glassy Se-As-Te-Ge (27 at.% As, 9.9 at.% Te and 7 at.% Ge, balance Se) was studied in r2SCAN+D3 (remark: a learned potential made the glass), where its formation energy equals -0.039 eV per atom.
Within r2SCAN with spin–orbit coupling, FeNi2AuN in P4/mmm is found to have an orbital moment μL of Au for spins parallel to the c axis of 0.037 μB.
Within r²SCAN, kyawthuite (BiSbO4) (at 600 K) is found to have a lattice thermal conductivity along the a axis of 4.0 W/(m K), a b-direction phonon thermal conductivity kph of 3.3 W/(m K) and a lattice part of the thermal conductivity along c of 4.5 W/(m K).
Cs2NaCeCl6 in Fm-3m was studied in r2SCAN+U, where its energy above the hull (EAH) equals 0.0 meV atom⁻¹ and its D_calc equals 3.23 g/cm^3.
MgTi7O12 in C2/c (double counting: fixed, bands: r2scan, kelvin: 600) was studied in r2SCAN+DMFT at 600 K with a fixed double counting, where its minimum of the magnetic-ion character at the VBM and at the CBM (DMFT, 0 if gapless or if the gap is set by a wide band) equals 0.00 %.
Within r²SCAN, MoZrSb4 in Cm, no. 8 is found to have a Sb 5p electron count per atom (filled states) of 3.3 and a mean energy of the filled antimony 5p states measured from the Fermi level of -3.24 eV.
Within the study of a defect in HSE06 (with r2SCAN's lattice and size correction), a F_O center in Ta2BaO6 in P-31m, no. 162 is found to have an acceptor transition level of the defect above the valence band maximum (HSE06) of 4.84 eV, a depth of the deepest CTL from the closest band edge (HSE06 hybrid functional) of 1.13 eV and a dopant donor ionisation energy from the conduction-band edge calculated with HSE06 of 1.13 eV.
PtGe3P2 in P1, no. 1 was studied in r²SCAN, where its energy above the hull (EAH) equals 81 meV atom⁻¹, its cohesion energy equals 4.33 eV per atom, its D_calc equals 7.08 g/cm^3 and its SOC-corrected formation energy equals -0.313 eV per atom.
Within r²SCAN, La2NiSnN in P21/m is found to have an elastic stiffness C46 of -3.2 GPa.
Within HSE, the Va_O–Al_Ge pair in α-quartz GeO2 in P3_121, no. 152 is found to have a (0/+) thermodynamic transition level above the valence band edge of 3.45 eV, a (0/+) thermodynamic transition level below the conduction band edge of 2.02 eV, a (-/0) thermodynamic transition level above the valence band edge of 3.58 eV and a (-/0) thermodynamic transition level below the conduction band edge of 1.89 eV.
CoNiY2O6 in P2_1/c, no. 14 was studied in r2SCAN+U, where its square root of the a-axis mean-square displacement of Co at 298 K equals 0.054 angstrom, its b-axis RMS displacement of Co at 298 K equals 0.054 angstrom, its 298 K rms displacement ⟨u_c²⟩^(1/2) of cobalt atoms equals 0.053 angstrom, its square root of the a-axis mean-square displacement of O at 298 K equals 0.074 angstrom, its b-axis RMS displacement of O at 298 K equals 0.073 angstrom and its 298 K rms displacement ⟨u_c²⟩^(1/2) of oxygen atoms equals 0.073 angstrom.
Holes in the valence band of InLaTe2 in Amm2, no. 38 was studied in HSE06 with spin–orbit coupling, where its Seebeck coefficient (1e+18 cm⁻³ doping, 900 K) equals -53 μV K⁻¹, its Seebeck coefficient (1e+19 cm⁻³ doping, 900 K) equals 198 μV K⁻¹, its Seebeck coefficient (1e+20 cm⁻³ doping, 900 K) equals 189 μV K⁻¹ and its Seebeck coefficient (1e+21 cm⁻³ doping, 900 K) equals 84 μV K⁻¹.
RuCsBr6 in F-43m, no. 216 was studied in HSE, where its computed minimum vertical gap between the valence and conduction bands equals 0.95 eV.
Within r²SCAN, Zr2CSb in P6_3/mmc, no. 194 is found to have a DOS within ~0.2 eV of EF of 0.499 states/eV per atom.
Within r2SCAN+rVV10 shifted to the HSE06 gap, Tl2KAsCl6 in R-3, no. 148 is found to have a photon energy at which the direct absorption coefficient reaches 1 μm⁻¹ of 4.43 eV, a computed blueshift of the absorption onset from the bandgap of 0.22 eV, a photon energy at which the direct absorption coefficient reaches 10 μm⁻¹ of 4.46 eV, an α_dir(589 nm) of 0.00 per μm and a theoretical maximum power conversion efficiency of a 0.5 μm thick solar cell from direct absorption of 0.0 %.
Within r2SCAN+rVV10, Cs4NaPu3Br12 in Im-3m is found to have a computed band gap with SOC of 0.00 eV.